Au2HfIn [Fm-3m] / r²SCAN / r2SCAN square-wire resistivity ρ (w = 8 nm, T = 300 K): 32.1 micro-ohm cm